Simulation summary

Calculations on K3Sc(PO4)2 (P-3) with r2SCAN meta-GGA yield an upper limit of the phonon spectrum of 1182 cm^-1 and a highest LO phonon frequency at Γ of 1182 cm^-1. Calculations on a neutral Se vacancy (site 2 of 5) in CdZn5SSe5 (P3m1) (36-atom cell) with HSEsol yield a computed widest DOS gap near the Fermi level E_F of 2.276 eV and a computed HOMO-LUMO energy gap ΔE_HL of 2.276 eV.